Simulation summary

compound	space group	case	functional	result
Nb2SbO7F	Cmmm	electrons	r2SCAN+SOC	peak τ-scaled power factor σS²/τ at 300 K 17 ×10¹⁰ W/(m K² s); peak τ-scaled power factor σS²/τ at 600 K 40 ×10¹⁰ W/(m K² s); peak τ-scaled power factor σS²/τ at 900 K 61 ×10¹⁰ W/(m K² s)
europium dicarbide (EuC2)	C2/c, No. 15	-	GGA-PBEsol	calculated band gap 0.00 eV
Ti2BC	Cmcm	-	r²SCAN	volume per atom 10.5 Å³/atom
La2Cu4GaGe3	P-4m2, No. 115	-	r²SCAN	enthalpy of formation -0.57 eV/atom
CuPtS4	C2/c, No. 15	-	r2SCAN+rVV10	density of states at the Fermi level with spin-orbit coupling 0.22 per eV per atom; E_coh (SOC) 3.83 eV/atom
RhPt5	P4/mmm	-	r²SCAN	shear modulus G 75.7 GPa; E-modulus 207 GPa; Poisson's ratio 0.37; crystallographic density D_x 19.8 g/cm^3; bulk modulus under hydrostatic loading 262 GPa; universal elastic anisotropy index 0.28
ditungsten trinitride (W2N3)	P31, No. 144	-	r²SCAN	W 5d PDOS at E_F (states/eV/W atom) 0.049; N 2p PDOS at E_F (states/eV/N atom) 0.012
Yb	Fm-3m	-	r²SCAN	bare intraband plasma frequency ħω_p 2.18 eV; first (lowest) plasmon energy 5.88 eV; plasmonic quality factor −ε_1/ε_2 at 633 nm 0.28; α_s (opaque sample) 40 %; light transmittance τ_v of a 10 nm layer 29 %; mean ε2 over 800–2500 nm (interband only, no Drude term) 32
Cu4Cd2Ge2SeSTe6	Cm, No. 8	+3% biaxial strain in the (001) plane	N12	E_strained − E_unstrained 12.62 meV/atom; average in-plane stress (σ_xx + σ_yy)/2 (tensile > 0) 2.629 GPa
Al2NP	Pmc21	-3% biaxial strain in the (010) plane	GGA-PBEsol	wavenumber of the lowest-lying optical phonon at the Brillouin zone centre (negative if imaginary) 125.5 cm^-1; mean κ_lat (T = 300 K) 50.34 W/mK; mean phonon thermal conductivity κ_ph at 300 K, excluding phonon-isotope scattering 50.35 W/mK
LiCa2C3H	P4/mbm, No. 127	carbon vacancy (V_C), site 2d at 0 0.5 0	r2SCAN with HSE06 band edges	no. of unpaired e⁻ (charge +2) 0.00; no. of unpaired e⁻ (charge +1) 1; no. of unpaired e⁻ (charge 0) 2; no. of unpaired e⁻ (charge -1) 1; no. of unpaired e⁻ (charge -2) 0.00
BaCu5In2	Immm, No. 71	-	r²SCAN	real part of the dielectric constant at a wavelength of 633 nm -16; optical dielectric constant (imaginary part, 633 nm) 13